Computed values

We ran self-consistent phonons (a learned potential corrected by r2SCAN, on DFT's structure as the potential relaxed it when warm) on 2H-NaTaS₂ (temperature: 300) and found that its lattice vibrational entropy at T = 300 K (SCPH, ML force field corrected to r2SCAN) is 102.0 J/(mol K), its onset temperature of phonon stability (SCPH, ML potential corrected to r²SCAN) is 0.0 K and its SCPH anharmonicity σ at T = 300 K excluding zero-point fluctuations (interatomic potential corrected to the r2SCAN level) is 0.14.
We ran self-consistent phonons (a learned potential corrected by r2SCAN+rVV10, on DFT's structure as the potential relaxed it when warm) on rhombohedral ScInSe₂ (space group R3̄m, No. 166) and found that its lattice vibrational entropy at T = 300 K (SCPH, ML force field corrected to r2SCAN) is 166.0 J/(mol K), its SCPH lattice vibrational free energy at 300 K (r2SCAN-corrected machine-learned force field) is -49.8 meV/atom, its mean atomic volume at 300 K by SCPH with an r²SCAN-corrected machine-learned force field is 25.48 Å3/atom and its degree of anharmonicity at 300 K (SCPH, machine-learned potential corrected to r2SCAN+rVV10) is 0.29.
When tetragonal Pt₃Cu₂ZnH₂ (space group P4/mmm, No. 123) (temperature: 300) is calculated with self-consistent phonons (a learned potential corrected by r2SCAN, on DFT's structure as the potential relaxed it when warm), the lattice vibrational entropy at T = 300 K (SCPH, ML force field corrected to r2SCAN) is 245.6 J/(mol K), the onset temperature of phonon stability (SCPH, ML potential corrected to r²SCAN) is 0.0 K and the SCPH anharmonicity σ at T = 300 K excluding zero-point fluctuations (interatomic potential corrected to the r2SCAN level) is 0.35.
When tetragonal ZrTi₂Ga₄ (space group I4/mmm, No. 139) (temperature: 300) is calculated with self-consistent phonons (a learned potential corrected by r2SCAN, on DFT's structure as the potential relaxed it when warm), the lattice vibrational entropy at T = 300 K (SCPH, ML force field corrected to r2SCAN) is 220.5 J/(mol K), the onset temperature of phonon stability (SCPH, ML potential corrected to r²SCAN) is 0.0 K and the SCPH anharmonicity σ at T = 300 K excluding zero-point fluctuations (interatomic potential corrected to the r2SCAN level) is 0.17.
We ran self-consistent phonons (a learned potential corrected by r2SCAN+rVV10, on DFT's structure as the potential relaxed it when warm) on monoclinic AgZnInTe₃ (space group Cm, No. 8) and found that its lattice vibrational entropy at T = 300 K (SCPH, ML force field corrected to r2SCAN) is 272.4 J/(mol K), its SCPH lattice vibrational free energy at 300 K (r2SCAN-corrected machine-learned force field) is -61.2 meV/atom, its mean atomic volume at 300 K by SCPH with an r²SCAN-corrected machine-learned force field is 31.82 Å3/atom and its degree of anharmonicity at 300 K (SCPH, machine-learned potential corrected to r2SCAN+rVV10) is 0.283.
When Zr4Cu2In5 (space group P2/m) (temperature: 300) is calculated with self-consistent phonons (a learned potential corrected by r2SCAN, on DFT's structure as the potential relaxed it when warm), the lattice vibrational entropy at T = 300 K (SCPH, ML force field corrected to r2SCAN) is 427 J/(mol K) and the SCPH anharmonicity σ at T = 300 K excluding zero-point fluctuations (interatomic potential corrected to the r2SCAN level) is 0.22.
We ran self-consistent phonons (a learned potential corrected by r2SCAN, on DFT's structure as the potential relaxed it when warm) on δ-FeAl₃Si₂ (space group Pbcn, No. 60) (temperature: 300) and found that its lattice vibrational entropy at T = 300 K (SCPH, ML force field corrected to r2SCAN) is 129.6 J/(mol K), its onset temperature of phonon stability (SCPH, ML potential corrected to r²SCAN) is 0.0 K and its SCPH anharmonicity σ at T = 300 K excluding zero-point fluctuations (interatomic potential corrected to the r2SCAN level) is 0.19.
When orthorhombic Mg₂CdS₃ (space group Fdd2, No. 43) is calculated with self-consistent phonons (a learned potential corrected by r2SCAN+rVV10, on DFT's structure as the potential relaxed it when warm), the lattice vibrational entropy at T = 300 K (SCPH, ML force field corrected to r2SCAN) is 171.6 J/(mol K), the SCPH lattice vibrational free energy at 300 K (r2SCAN-corrected machine-learned force field) is -2.5 meV/atom, the mean atomic volume at 300 K by SCPH with an r²SCAN-corrected machine-learned force field is 23.44 Å3/atom and the degree of anharmonicity at 300 K (SCPH, machine-learned potential corrected to r2SCAN+rVV10) is 0.237.